Calculated properties

Calculations on Al2Pt2CoFeHf2 (P-4m2) with DFT (r2SCAN) yield a Co-site μ_spin magnitude (incl. SOC) of 1.65 Bohr magnetons and a total spin moment M_spin with spin–orbit coupling (SOC) of 1.60 μB per formula unit.
With DFT (r2SCAN), we obtain for Cu3O6P (Cmc21) an energy separation to the next valence band of the same spin of 0.00 eV.
Calculations on cubic YNiSb(110) with a hexagonal BN(0001) overlayer with r2SCAN+rVV10 yield a W_sep of 0.394 J/m^2, a minimum interfacial distance of 3.10 Å and an interface dipole barrier of -0.797 eV.
With DFT (PBEsol), we obtain for BeCu2SnTe4 (I-42m) a lowest Γ-point phonon frequency excluding acoustic modes (imaginary reported as negative) of 52.85 cm-1.
Calculations on YAcAu2Si2 (P-3m1) with DFT (r2SCAN) yield an atomic volume of 22.8 Å^3/atom.
Calculations on NiTiF6 (R-3) with r2SCAN+U+rVV10 yield a theoretical VBM–CBM gap of 4.06 eV.
With hybrid DFT (HSE06), we obtain for SnScZn2 (P4/mmm) a theoretical VBM–CBM gap of 0.00 eV.
Calculations on V2CaO6 (C2/c) (at a temperature of 300 K) with DFT (r2SCAN) yield a third-order anharmonic force in classically sampled thermal configurations as a percent of the harmonic force of 16.